With r²SCAN+rVV10, we obtain for tetragonal Cu₂MgI₄ (space group P4̄2m) an E_above_hull of 56 meV/atom, a crystal binding energy relative to isolated atoms of 2.85 eV per atom, a density ρ of 4.93 g/cm^3 and a formation energy with SOC of -0.562 eV per atom.

Calculations on Rb2AuCdO (space group P21/m) with r²SCAN+rVV10 yield a total DOS at the Fermi energy calculated with SOC of 0.21 per eV per atom.

With r2SCAN, we obtain for orthorhombic YScZr₂ (space group Amm2) a number of 4d electrons per yttrium atom in filled states of 2.1, a normalized first moment of the occupied Y 4d projected density of states about EF of -1.16 eV, a number of 3d electrons per scandium atom in filled states of 1.7, a normalized first moment of the occupied Sc 3d projected density of states about EF of -0.94 eV, a number of 4d electrons per zirconium atom in filled states of 3.2 and a normalized first moment of the occupied Zr 4d projected density of states about EF of -1.12 eV.

With r²SCAN+rVV10 shifted to the HSE06 gap, we obtain for triclinic NaTlHg₂Cl₈ (space group P1̄) an optical absorption edge at 1 μm⁻¹ (direct transitions only) of 3.17 eV, a computed absorption edge offset above Eg of 0.33 eV, an optical absorption edge at 10 μm⁻¹ (direct transitions only) of 3.47 eV, a coefficient of direct absorption for 589 nm light of 0.00 per μm and a limiting efficiency of a 0.5-micrometre-thick solar cell based on the direct absorption spectrum of 2.7 %.